* trigonal InSeI (indium selenoiodide) (P3m1): r²SCAN+rVV10 number of 5s electrons per indium atom in filled states 1.0, centre of gravity of the occupied In 5s states with respect to the top of the valence band -5.34 eV, number of 5p electrons per indium atom in filled states 1.6, number of 4p electrons per selenium atom in filled states 4.5, centre of gravity of the occupied Se 4p states with respect to the top of the valence band -1.70 eV, number of 5p electrons per iodine atom in filled states 5.2
* monoclinic Cs2Li2PaSe4 (C2/m): r²SCAN+rVV10 Pa spin moment magnitude (with SOC) 0.90 μB